Calculated properties

When Sr2Au2SSeF2 (P4mm) is calculated with TPSS, the volume of the unit cell is 155.2 Å³ and the number of formula units Z is 1. We ran GFN1-xTB (tight binding) on corundum-type Ti2O3 and found that its volume of the unit cell (hexagonal axes, 30 atoms) is 283.6 Å³ and its volume per atom is 9.453 Å³. We ran vdW-DF3-opt2 on Ca3SnSe4 (Pm-3m) and found that its volume of the unit cell (Z = 1) is 207.2 Å³. When TiNbSi4 (#38) is calculated with DFT-PBEsol, the volume of the unit cell (12 atoms) is 171.2 Å³. We ran r²SCAN+rVV10 on In (#213) and found that its volume of the unit cell (20 atoms) is 527.2 Å³ and its volume per atom is 26.36 Å³. When Pd2Cr (#62) is calculated with DFT (r2SCAN), the volume of the unit cell (12 atoms) is 177.1 Å³ and the volume per atom is 14.76 Å³. When K4ZnAs2 (R-3m) is calculated with DFT-PBE, the volume of the unit cell (hexagonal axes) is 781.8 Å³ and the number of atoms in the cell is 21. When NaTmS2 (R-3m) is calculated with MACE-MPA-0 (machine-learned potential), the volume of the unit cell (hexagonal axes) is 270.1 Å³ and the number of formula units Z is 3. We ran r²SCAN+rVV10 on (H3O)Ti2O3(HF)F3·2H2O (#2) and found that its volume of the unit cell is 370.8 Å³ and its number of formula units Z is 2. When Ti3Hf2GeO12 (#7) is calculated with DFT (r2SCAN), the volume of the unit cell (Z = 2) is 371.2 Å³. We ran DFT-PBEsol on BiAuCa (#186) and found that its volume of the unit cell is 152.8 Å³ and its number of atoms in the cell is 6. We ran DFT-PBE on ReO3-type MoO3 (#221) and found that its volume of the unit cell (4 atoms) is 55.47 Å³. We ran DFT (r2SCAN) on SnIr4Sr2Sb3 (#115) and found that its volume of the unit cell is 219.3 Å³, its number of atoms in the cell is 10 and its volume per atom is 21.93 Å³. We ran SCAN on MnP-type PtGe (#62) and found that its volume of the unit cell (8 atoms) is 128.3 Å³. We ran rev-vdW-DF2 on Al3CuLa (#107) and found that its volume of the unit cell is 195.6 Å³ and its number of formula units Z is 2. When Al3GaZn2O8 (#8) is calculated with DFT (r2SCAN), the volume of the unit cell is 278.3 Å³ and the number of formula units Z is 2. We ran hybrid DFT (HSE06) on CaSiTeO6 (#149) and found that its volume of the unit cell is 106.4 Å³ and its number of atoms in the cell is 9. We ran hybrid DFT (HSE06) on CdHgSTe (Cm) and found that its volume of the unit cell (16 atoms) is 483.7 Å³. We ran MACE-MPA-0 (machine-learned potential) on NiCoRu (#156) and found that its volume of the unit cell is 36.58 Å³ and its number of atoms in the cell is 3. When Sn4Cu (#68) is calculated with DFT-PBEsol, the volume of the unit cell (Z = 4) is 467.6 Å³ and the volume per atom is 23.38 Å³. We ran DFT (r2SCAN) on HgMg6Se3Te4 (#160) and found that its volume of the unit cell (hexagonal axes) is 1292 Å³ and its number of atoms in the cell is 42. We ran rSCAN on SnSi5 (#156) and found that its volume of the unit cell (6 atoms) is 133.9 Å³ and its volume per atom is 22.32 Å³. We ran revPBE+D3(BJ) on BiSbSeTe2 (#160) and found that its volume of the unit cell (hexagonal axes, Z = 3) is 462.7 Å³. We ran DFT (r2SCAN) on Ni2La3N3 (#139) and found that its volume of the unit cell (16 atoms) is 269.9 Å³.